DFT results

tetragonal RhPt₈ (space group No. 139) was studied in r²SCAN, where its E_above_hull equals 0.0 meV/atom, its atomisation energy per atom equals 5.66 eV per atom, its density of states at the Fermi level equals 1.19 per eV per atom, its unrenormalized Sommerfeld coefficient γ0 equals 25.38 mJ/(mol K²), its density equals 20.18 g/cm3 and its cohesive energy per atom with spin-orbit coupling (SOC) equals 5.17 eV per atom. Within r²SCAN, orthorhombic MnFe₆Ge₆ (space group No. 71) is found to have an E_above_hull of 37 meV/atom, an atomisation energy per atom of 4.23 eV per atom, a density of states at the Fermi level of 0.40 per eV per atom, an unrenormalized Sommerfeld coefficient γ0 of 12.2 mJ/(mol K²) and a density of 7.74 g/cm3. In experiments on Ru (P63/mmc), the cohesive energy is 160 kcal/mol (heat of atomization) and the Sommerfeld coefficient is 3 mJ/(mol K²). In experiments on Ru (hexagonal, P63/mmc), the density is 12.41 g/cm³ (293 K). Ru (space group R-3m) was studied in r²SCAN, where its E_above_hull equals 42 meV/atom, its atomisation energy per atom equals 6.25 eV per atom, its density of states at the Fermi level equals 0.82 per eV per atom, its unrenormalized Sommerfeld coefficient γ0 equals 1.93 mJ/(mol K²) and its density equals 12.41 g/cm3. Within r²SCAN, monoclinic CeCm₅N₆ (space group No. 12) is found to have an E_above_hull of 0.0 meV/atom, an atomisation energy per atom of 5.90 eV per atom, a density of states at the Fermi level of 0.24 per eV per atom, an unrenormalized Sommerfeld coefficient γ0 of 0.67 ×10⁻⁴ k_B/K per atom, a density of 12.67 g/cm3 and a net magnetic moment of 0.00 μB per formula unit. cubic Tb₄PtGa₁₂ (space group No. 229) was studied in r²SCAN (remark: 4f levels left out), where its E_above_hull equals 0.0 meV/atom, its density of states at the Fermi level equals 0.19 per eV per atom, its unrenormalized Sommerfeld coefficient γ0 equals 7.7 mJ/(mol K²), its density equals 8.80 g/cm3 and its SOC-corrected formation energy equals -0.686 eV per atom. Within r²SCAN, tetragonal Ir₂PdGa₃ (space group No. 123) is found to have an E_above_hull of 31 meV/atom, an atomisation energy per atom of 4.96 eV per atom, a density of states at the Fermi level of 0.21 per eV per atom, an unrenormalized Sommerfeld coefficient γ0 of 3.00 mJ/(mol K²), a density of 13.72 g/cm3 and a SOC-corrected formation energy of -0.465 eV per atom. Within r²SCAN, tetragonal ordered TaW₀.₅Mo₀.₅ (space group No. 123) is found to have an E_above_hull of 8 meV/atom, an atomisation energy per atom of 7.53 eV per atom, a density of states at the Fermi level of 0.69 per eV per atom, an unrenormalized Sommerfeld coefficient γ0 of 3.26 mJ/(mol K²), a density of 15.95 g/cm3 and a SOC-corrected formation energy of -0.151 eV per atom. tetragonal LaPd₂PtSi (space group No. 107) was studied in r²SCAN, where its E_above_hull equals 0.0 meV/atom, its atomisation energy per atom equals 5.51 eV per atom, its density of states at the Fermi level equals 0.52 per eV per atom, its unrenormalized Sommerfeld coefficient γ0 equals 6.20 mJ/(mol K²), its density equals 10.2 g/cm3 and its SOC-corrected formation energy equals -1.002 eV per atom. Within r²SCAN, orthorhombic Ca₂MnPt₂ (space group No. 71) is found to have an E_above_hull of 0.0 meV/atom, an atomisation energy per atom of 4.61 eV per atom, a density of states at the Fermi level of 0.47 per eV per atom, an unrenormalized Sommerfeld coefficient γ0 of 5.50 mJ/(mol K²), a density of 8.13 g/cm3 and a SOC-corrected formation energy of -0.831 eV per atom. Within r²SCAN, orthorhombic Hf₂Ni₃Ga₅ (space group No. 36) is found to have an E_above_hull of 27 meV/atom, an atomisation energy per atom of 4.61 eV per atom, a density of states at the Fermi level of 0.35 per eV per atom, an unrenormalized Sommerfeld coefficient γ0 of 8.2 mJ/(mol K²), a density of 9.95 g/cm3 and a SOC-corrected formation energy of -0.525 eV per atom. Within r²SCAN, La4Ni2Ag3 (space group P2/m) is found to have an E_above_hull of 0.0 meV/atom, an atomisation energy per atom of 4.03 eV per atom, a density of states at the Fermi level of 0.79 per eV per atom, an unrenormalized Sommerfeld coefficient γ0 of 16.83 mJ/(mol K²) and a density of 7.55 g/cm3. Within r²SCAN, tetragonal YAg₂Al₂ (space group No. 129) is found to have an E_above_hull of 53 meV/atom, an atomisation energy per atom of 3.75 eV per atom, a density of states at the Fermi level of 0.46 per eV per atom, an unrenormalized Sommerfeld coefficient γ0 of 5.40 mJ/(mol K²) and a density of 6.02 g/cm3.